Crystal & Symmetry & Theory & Remark & Result \\
\hline
tetragonal Cu$_{3}$Sr$_{2}$O$_{4}$Cl$_{2}$ & I4/mmm & r2SCAN & - & unit cell volume 378.0 Å³; number of atoms in the cell 22 \\
trigonal Pb$_{2}$Os$_{5}$Na$_{3}$ & P$\bar{3}$m1 & r2SCAN & - & volume of the unit cell (Z = 8) 1758 Å³ \\
monoclinic Mo$_{2}$ThCsO$_{8}$Cl & P2$_{1}$/c & r2SCAN & - & unit cell volume (52 atoms) 1006 Å³; volume per atom 19.35 Å³ \\
PbZnS2 & P3m1 & PBEsol & - & unit cell volume 244.3 Å³; number of atoms in the cell 12; volume per atom 20.36 Å³ \\
orthorhombic Ru$_{4}$GeSi & Pmn2$_{1}$ & PBEsol & - & cell volume 158.7 Å³; number of atoms in the cell 12 \\
Pd3B2 & R-3c & r2SCAN & - & cell volume V (hexagonal axes, Z = 6) 358.2 Å³ \\
Sc2TiO5 & Cmc21 & HSE12 & - & unit cell volume 397.6 Å³; number of formula units Z 4 \\
tetragonal WTaHf$_{2}$Si$_{2}$ & P$\bar{4}$m2 & r2SCAN & - & conventional cell volume 103.3 Å³; number of atoms in the cell 6 \\
orthorhombic Ga$_{2}$In$_{2}$As$_{3}$P & Fmm2 & PBEsol & - & cell volume 788.1 Å³; number of formula units Z 4; volume per atom 24.63 Å³ \\
tetragonal InPt$_{2}$Hf$_{2}$Sb & I$\bar{4}$2d & N12 & - & volume of the conventional unit cell (24 atoms) 497.5 Å³ \\
MgCo2Ge & P4/mmm & PBEsol & - & conventional cell volume 47.84 Å³; number of formula units Z 1 \\
tetragonal AuNiSi$_{4}$ & P4/mmm & PET-OMat-S (machine-learned potential) & - & conventional cell volume 96.10 Å³; number of formula units Z 1 \\
tetragonal Ir$_{4}$Fe$_{3}$Si & I4/mmm & r2SCAN & not the ground state; doubtful: it relaxed to a cell whose proportions differ from the given one's by over 8% & unit cell volume 214.6 Å³; number of atoms in the cell 16; volume per atom 13.41 Å³ \\
tetragonal Ni$_{3}$Co$_{3}$Pt$_{2}$ & P4mm & SevenNet-l3i5 (machine-learned potential) & - & cell volume V 96.69 Å³; number of atoms in the cell 8; volume per atom 12.09 Å³ \\
tetragonal CoUC$_{2}$ & P4/nmm & r2SCAN & - & conventional cell volume 88.32 Å³; number of atoms in the cell 8 \\
V2Se5 & C2/c & HSE12s & doubtful & cell volume V (Z = 4) 615.2 Å³ \\
Y2S2Te & Immm & PET-OMat-S (machine-learned potential) & - & cell volume 304.4 Å³; number of formula units Z 2 \\
monoclinic AlGa$_{2}$InSe$_{6}$ & Cm & PBE & - & cell volume V 520.8 Å³; number of formula units Z 2 \\
monoclinic Pb$_{3}$MgS$_{4}$ & C2/m & PET-OMat-S (machine-learned potential) & - & unit-cell volume 397.5 Å³; number of atoms in the cell 16; volume per atom 24.84 Å³ \\
tetragonal Al$_{3}$NiIrRu & P4mm & MACE-MPA-0 (machine-learned potential) & - & volume of the conventional unit cell (Z = 1) 78.80 Å³; volume per atom 13.13 Å³ \\
orthorhombic AuLaSrS$_{3}$ & Cmcm & r2SCAN & - & unit-cell volume (Z = 4) 593.3 Å³ \\
orthorhombic Al$_{2}$CuRh & Cmme & r2SCAN & - & conventional cell volume 210.7 Å³; number of formula units Z 4 \\
monoclinic Bi$_{4}$AuPd & P2$_{1}$/c & r2SCAN & - & cell volume 324.6 Å³; number of atoms in the cell 12 \\
trigonal HgSnS$_{2}$ & P3m1 & r2SCAN & - & cell volume (Z = 1) 111.4 Å³ \\